RbLuFeS3 in P21/m, no. 11
functional: r²SCAN+rVV10 shifted to the HSE06 gap
calculated absorption onset relative to the band gap: 0.00 eV
energy at which direct absorption first reaches 10 per micrometre: 1.91 eV
direct absorption coefficient at 589 nm: 1.4 per μm
theoretical maximum power conversion efficiency of a 0.5 μm thick solar cell from direct absorption: 22.7 %

Co2IrO6 in P42/mnm
functional: r²SCAN+U shifted to the HSE06 gap
calculated absorption onset relative to the band gap: 0.17 eV
energy at which direct absorption first reaches 10 per micrometre: 1.31 eV
direct absorption coefficient at 589 nm: 31 per μm
theoretical maximum power conversion efficiency of a 0.5 μm thick solar cell from direct absorption: 27.3 %

CaTiSn(PO4)3 in R3c
functional: r²SCAN+U shifted to the HSE06 gap
calculated absorption onset relative to the band gap: 0.43 eV
energy at which direct absorption first reaches 10 per micrometre: 5.87 eV
direct absorption coefficient at 589 nm: 0.00 per μm
theoretical maximum power conversion efficiency of a 0.5 μm thick solar cell from direct absorption: 2.5 %

Li3CaP2 in Immm, no. 71
functional: r²SCAN shifted to the HSE06 gap
calculated absorption onset relative to the band gap: 0.49 eV
energy at which direct absorption first reaches 10 per micrometre: 2.69 eV
direct absorption coefficient at 589 nm: 2.3 per μm
theoretical maximum power conversion efficiency of a 0.5 μm thick solar cell from direct absorption: 17.9 %